Computed values

crystal  space group  functional  remark  result
LaRh2B2O  I4/mmm  r2SCAN meta-GGA  -  unit cell volume 152.1 Å³; number of atoms in the cell 12
BiAs  No. 160  DFT (PBE)  -  unit cell volume (hexagonal axes, 6 atoms) 173.0 Å³; volume per atom 28.83 Å³
CrTaF6  Fm-3m  DFT (PBEsol)  -  unit cell volume 555.6 Å³; number of formula units Z 4
Ga3PAsSb  No. 156  DFT (PBE)  -  unit cell volume (Z = 1) 149.9 Å³; volume per atom 24.99 Å³
Rb3Y3USe8  No. 166  r2SCAN+rVV10  -  unit cell volume (hexagonal axes) 1445 Å³; number of atoms in the cell 45
KCuH2  No. 12  r2SCAN meta-GGA  -  unit cell volume 251.2 Å³; number of formula units Z 4
CaMn2Co5  No. 164  r2SCAN meta-GGA  -  unit cell volume 624.8 Å³; number of atoms in the cell 40
Heusler LiPd2Ge  Fm-3m  r2SCAN0  -  unit cell volume 214.7 Å³; number of formula units Z 4
Bi4Ti3O12  No. 42  r2SCAN+rVV10  -  unit cell volume 976.6 Å³; number of atoms in the cell 76; volume per atom 12.85 Å³
Ca5ZnO6  No. 10  DFT (PBE)  -  unit cell volume (12 atoms) 161.8 Å³
LaIn2N3  No. 164  DFT (PBE)  -  unit cell volume 90.51 Å³; number of atoms in the cell 6; volume per atom 15.09 Å³
CaLa3SnSe3  No. 221  r2SCAN+rVV10  -  unit cell volume (8 atoms) 239.1 Å³; volume per atom 29.89 Å³
NaGaGeSe4  No. 82  r2SCAN+rVV10  -  unit cell volume (Z = 2) 371.0 Å³
Na2Ag3F4Br  No. 8  DFT-LDA  -  unit cell volume 298.2 Å³; number of atoms in the cell 20
SrLiAs  P63/mmc  DFT (PBEsol)  -  unit cell volume (6 atoms) 138.7 Å³
Sn2SiSeS3  No. 8  r2SCAN meta-GGA  -  unit cell volume 398.0 Å³; number of atoms in the cell 14
TiVSi2C4  Pm  HSE06 hybrid DFT  -  unit cell volume (8 atoms) 89.31 Å³
ordered Sr0.5Ca0.5  No. 123  PET-OMAD-S (machine-learned potential)  -  unit cell volume (2 atoms) 91.81 Å³; volume per atom 45.91 Å³
Ga2AlAs3  P3m1  CHGNet 0.3.0 (machine-learned potential)  -  unit cell volume 142.2 Å³; number of atoms in the cell 6; volume per atom 23.70 Å³
Ga5AlN6  No. 8  GFN1-xTB (tight binding)  -  unit cell volume 308.4 Å³; number of formula units Z 2
AlCrTa2O8  No. 44  HSE06 hybrid DFT  -  unit cell volume (24 atoms) 253.4 Å³
CuCd2GaS4  No. 82  HSE06 hybrid DFT  -  unit cell volume (16 atoms) 351.9 Å³; volume per atom 21.99 Å³
Fe2Pt3Ni4  No. 12  HSE12  doubtful: the cell isn't fully relaxed  unit cell volume 243.1 Å³; number of formula units Z 2
RuAl7  No. 123  r2SCAN-L  -  unit cell volume 119.3 Å³; number of atoms in the cell 8